According to r²SCAN, tetragonal LaCu2GaSn (space group #129) has a density ρ of 7.60 g cm⁻³.
According to r2SCAN+rVV10 with HSE06 band edges, F-43m ZnS(110) on I41/a BaWO4(001) has a valence-band offset (ZnS minus BaWO4) of 2.48 eV and a conduction-band offset (ZnS minus BaWO4) of -0.33 eV.